DFT results

With PBEsol, we obtain for Nb5RuSi2 (space group P-4m2) a cell volume V of 124.4 Å³ and a number of formula units Z of 1. Calculations on ytterbium diiodide (space group Pnnm) with HSE06 yield a unit cell volume of 247.3 Å³ and a number of formula units Z of 2. Calculations on diphosphorus trisulfide (space group P21/c) with r2SCAN+rVV10 yield a cell volume of 452.6 Å³ and a number of formula units Z of 4. Calculations on KCrN2F4 (space group I-4m2) with r2SCAN+U yield a unit cell volume (16 atoms) of 240.3 Å³. With PET-OMAD-S (machine-learned potential), we obtain for PtZn (space group Pmmn) a volume of the unit cell of 57.03 Å³, a number of formula units Z of 2 and a volume per atom of 14.26 Å³. Calculations on TaNbCH (space group P3m1) with r2SCAN yield a volume of the unit cell of 44.08 Å³ and a number of formula units Z of 1. Calculations on BaAgSb (space group P63/mmc) with HSEsol yield a unit cell volume of 183.7 Å³ and a number of atoms in the cell of 6. Calculations on TaIrAl (space group P-62m) with SevenNet-0 (machine-learned potential) yield a cell volume (9 atoms) of 142.4 Å³ and a volume per atom of 15.82 Å³. With r2SCAN+D3(BJ)-ATM, we obtain for β-divanadium pentoxide (space group P21/m) a unit cell volume (Z = 2) of 158.4 Å³ and a volume per atom of 11.32 Å³. With r2SCAN, we obtain for Pt2AuB (space group R3m) a unit cell volume (hexagonal axes) of 173.9 Å³ and a number of atoms in the cell of 12. With PBEsol, we obtain for Cd2Zn4S2TeSe3 (space group C2) a cell volume V of 575.0 Å³ and a number of formula units Z of 2. With r2SCAN+D3(BJ), we obtain for zirconium triselenide (space group Cmcm) a volume of the conventional unit cell of 389.4 Å³ and a number of atoms in the cell of 16.